First-principles data

## K3LiZn2H8 [P-3m1]
r²SCAN results
bulk elastic modulus: 22 GPa

## Pd3Pt7 [C2/m]
r²SCAN results
bulk elastic modulus: 240 GPa

## Ba2SrOs3Ir3B6 [Cmme]
r²SCAN results
bulk elastic modulus: 103 GPa

## Sc3Ta2Pb2B8 [Pmmm]
r²SCAN results
bulk elastic modulus: 128 GPa

## Co2B [P6_222]
r²SCAN results
bulk elastic modulus: 283 GPa

## Ba2TaO5 [Pnma]
r²SCAN results
bulk elastic modulus: 83 GPa

## Ba4Zn3In [I4/mmm]
r²SCAN results
bulk elastic modulus: 23 GPa

## LaGe2NbO8 [I-4]
PBEsol results
bulk elastic modulus: 186 GPa

## LaVN2 [C2]
r²SCAN results
bulk elastic modulus: 136 GPa

## Mg3Ni4Al [P4/mmm]
r²SCAN results
bulk elastic modulus: 110 GPa

## Mg2RuAg [P4/mmm]
PBEsol results
bulk elastic modulus: 104 GPa

## HoCrTeO6 [P-31c]
r2SCAN+U results
bulk elastic modulus: 168 GPa

## Ti4VSi3 [I4/mcm]
r²SCAN results
bulk elastic modulus: 162 GPa

## VWSe4 [P-6m2]
r2SCAN+rVV10 results
bulk elastic modulus: 47 GPa

## Y4PtIn [F-43m]
r²SCAN results
bulk elastic modulus: 66 GPa

## ScPt2Pb [P6_3/mmc]
r²SCAN results
bulk elastic modulus: 139 GPa

## Ba5Mg2Sb5F [Cmcm]
r2SCAN+rVV10 results
bulk elastic modulus: 37 GPa

## Hf2ZrGeO8 [I-42m]
r²SCAN results
bulk elastic modulus: 224 GPa

## Ag3AuIn8 [Pm-3m]
r²SCAN results
bulk elastic modulus: 57 GPa

## Ca4La6IrPd39Al10 [Pmm2]
r²SCAN results
bulk elastic modulus: 126 GPa

## monazite-type CaSeO4
r²SCAN results
bulk elastic modulus: 70 GPa

## TiTa3 [P4/mmm]
PBEsol results
bulk elastic modulus: 184 GPa

## NaUVO6 [P2_1/c]
r²SCAN results
bulk elastic modulus: 36 GPa

## Ni2AgCuIn8 [P422]
PBEsol results
bulk elastic modulus: 82 GPa